Calculated properties

crystal & space group & functional & spin moment of V [μB] \\
\hline
BaV6O11 & P63/mmc & DFT (LDA) & 1.00 \\
Au$_{2}$V & Cmcm, No. 63 & DFT-PBE & 1.93 \\